Task: estimate the DFT (PBEsol) result for rock-salt germanium(II) sulfide (Fm-3m, No. 225).
Answer: unit cell volume (Z = 4) 152.0 Å³ and volume per atom 19.00 Å³

Q: What does PET-OMat-S (machine-learned potential) give for Mo6RhAg (Pm-3)?
A: The unit cell volume (8 atoms) is 125.6 Å³.

Q: What does DFT (PBEsol) give for theta-aluminum(III) oxide (C2/m, No. 12)?
A: The unit cell volume (Z = 4) is 188.6 Å³.

Q: What does SevenNet-0 (machine-learned potential) give for Ba₈Sr₃CaN₄Bi₄ (I4/mmm, No. 139)?
A: The unit cell volume (40 atoms) is 1327 Å³ and the volume per atom is 33.17 Å³.

Task: estimate the DFT-LDA result for Sr₃CdIrO₆ (R-3c, No. 167).
Answer: unit cell volume (hexagonal axes) 887.8 Å³ and number of formula units Z 6

Q: What does HISS give for TaNi6Sn (P4/mmm)?
A: The unit cell volume (Z = 1) is 96.37 Å³.

Q: What does DFT (PBE) give for TbTaB₄ (P6/mmm, No. 191)?
A: The unit cell volume (6 atoms) is 62.64 Å³ and the volume per atom is 10.44 Å³.

Task: estimate the MACE-MPA-0 (machine-learned potential) result for HfV₃C₄ (R-3m, No. 166).
Answer: unit cell volume (hexagonal axes) 236.5 Å³ and number of atoms in the cell 24

Q: What does SCAN give for Pd₂InGa (Fm-3m, No. 225)?
A: The unit cell volume (16 atoms) is 254.2 Å³.

Task: estimate the DFT (PBEsol) result for WGePbO₆ (P2, No. 3).
Answer: unit cell volume 186.2 Å³ and number of formula units Z 1

Task: estimate the DFT (PBEsol) result for bismuth sesquioxide (Bi₂O₃) (R-3c, No. 167).
Answer: unit cell volume (hexagonal axes, Z = 6) 477.0 Å³

Q: What does HSE06 hybrid DFT give for RhAu₅ (C2/m, No. 12)?
A: The unit cell volume (12 atoms) is 202.2 Å³.

Task: estimate the rMS-RPBEl result for CdIn₂GeO₆ (R3, No. 146).
Answer: unit cell volume (hexagonal axes, Z = 3) 373.4 Å³ and volume per atom 12.45 Å³

Task: estimate the PET-OMAD-S (machine-learned potential) result for AuAsO₄ (C2/c, No. 15) (remark: doubtful: it relaxed to a cell whose proportions differ from the given one's by over 8%).
Answer: unit cell volume (24 atoms) 383.0 Å³ and volume per atom 15.96 Å³

Q: What does r2SCAN meta-GGA give for Y₄AlS₃ (Cmmm, No. 65)?
A: The unit cell volume is 363.4 Å³ and the number of atoms in the cell is 16.

Task: estimate the r2SCAN meta-GGA result for Li₂ScBiS₄ (C2/m, No. 12).
Answer: unit cell volume (Z = 2) 315.8 Å³ and volume per atom 19.74 Å³

Q: What does HSE06 hybrid DFT give for CuHg₂GaTe₄ (Cm, No. 8)?
A: The unit cell volume (16 atoms) is 501.7 Å³.

Task: estimate the r2SCAN meta-GGA result for indium orthotantalate (InTaO₄) (C2/m, No. 12).
Answer: unit cell volume 682.1 Å³ and number of atoms in the cell 48

Q: What does r2SCAN meta-GGA give for NaTa₃Ir₃CuSnGeSb₂ (R3m, No. 160)?
A: The unit cell volume (hexagonal axes, Z = 3) is 701.3 Å³ and the volume per atom is 19.48 Å³.

Task: estimate the SevenNet-l3i5 (machine-learned potential) result for Hf₃Sn (P6₃/mmc, No. 194).
Answer: unit cell volume 173.9 Å³ and number of formula units Z 2

Q: What does r²SCAN+D3(BJ)-ATM give for Li₂In₂Se₃Te (C2, No. 5)?
A: The unit cell volume (16 atoms) is 439.1 Å³ and the volume per atom is 27.44 Å³.

Task: estimate the rev-vdW-DF2 result for tin(II) oxide (SnO) (Pmn2₁, No. 31).
Answer: unit cell volume 76.16 Å³, number of formula units Z 2 and volume per atom 19.04 Å³

Q: What does r2SCAN meta-GGA give for rubidium silicofluoride (Rb₂SiF₆) (Fm-3m, No. 225)?
A: The unit cell volume is 594.0 Å³ and the number of atoms in the cell is 36.

Q: What does r2SCAN meta-GGA give for LaLuAu2O6 (R32)?
A: The unit cell volume (hexagonal axes, 30 atoms) is 399.9 Å³ and the volume per atom is 13.33 Å³.